DFT results

| crystal | symmetry | case | theory | remark | result |
|---|---|---|---|---|---|
| a-Fe–W–B (75 at.% Fe, 10 at.% W and 15 at.% B) | - | - | r2SCAN meta-GGA | a learned potential made the glass | phonon entropy S<sub>ph</sub> (T = 300 K) 3.25 k_B per atom; zero-point vibrational energy 44.2 meV per atom |
| non-crystalline As–Se (22 at.% As and 78 at.% Se) | - | - | r2SCAN+rVV10 | a learned potential made the glass | phonon entropy S<sub>ph</sub> (T = 300 K) 5.22 k_B per atom; zero-point vibrational energy 25.2 meV per atom |
| monoclinic Ba<sub>6</sub>Br<sub>2</sub>I<sub>3</sub>P | C2/m | - | r2SCAN+rVV10 | - | E_above_hull 29 meV per atom; cohesive energy (E<sub>coh</sub>) 3.75 eV/atom; total density of states (TDOS) at E<sub>F</sub> 0.50 per eV per atom; unenhanced Sommerfeld coefficient γ 14.3 mJ/(mol K²); D<sub>calc</sub> 5.03 g/cm3; ΔH<sub>f</sub> (incl. SOC) -1.725 eV/atom |
| non-crystalline hafnium silicon oxide (Hf<sub>0.64</sub>Si<sub>0.36</sub>O<sub>2</sub>) | - | - | r2SCAN+rVV10 | a learned potential made the glass | phonon entropy S<sub>ph</sub> (T = 300 K) 2.19 k_B per atom; zero-point vibrational energy 80.7 meV per atom |
| monoclinic AsC<sub>2</sub>S<sub>3</sub>Y<sub>6</sub> | C2/m | - | r2SCAN meta-GGA | - | E_above_hull 34 meV per atom; cohesive energy (E<sub>coh</sub>) 6.01 eV/atom; total density of states (TDOS) at E<sub>F</sub> 0.17 per eV per atom; unenhanced Sommerfeld coefficient γ 4.7 mJ/(mol K²); D<sub>calc</sub> 4.94 g/cm3 |
| orthorhombic Al<sub>3</sub>Ba<sub>2</sub> | Immm | - | r2SCAN meta-GGA | - | E_above_hull 97 meV per atom; cohesive energy (E<sub>coh</sub>) 3.17 eV/atom; total density of states (TDOS) at E<sub>F</sub> 0.59 per eV per atom; unenhanced Sommerfeld coefficient γ 6.95 mJ/(mol K²); D<sub>calc</sub> 3.93 g/cm3 |
| tetragonal Pt<sub>5</sub>TeZn | P4/mmm | - | r2SCAN meta-GGA | - | E_above_hull 47 meV per atom; cohesive energy (E<sub>coh</sub>) 4.87 eV/atom; total density of states (TDOS) at E<sub>F</sub> 0.20 per eV per atom; unenhanced Sommerfeld coefficient γ 3.29 mJ/(mol K²); D<sub>calc</sub> 16.46 g/cm3; ΔH<sub>f</sub> (incl. SOC) -0.234 eV/atom |
| orthorhombic RuScW | Imma | in the ScWFe lattice | PBEsol+DMFT | - | linear specific heat coefficient γ 6.054 mJ/(mol K²) |